Simulation summary

Within r2SCAN meta-GGA, ThScZn2Ga2 in P-3m1 is found to have an electron occupation of the 3d subshell per zinc atom of 9.9, a band center ε_3d − E_F of occupied Zn states of -7.61 eV, an electron occupation of the 4s subshell per gallium atom of 1.3, a band center ε_4s − E_F of occupied Ga states of -6.79 eV, an electron occupation of the 4p subshell per gallium atom of 2.9 and a band center ε_4p − E_F of occupied Ga states of -2.46 eV.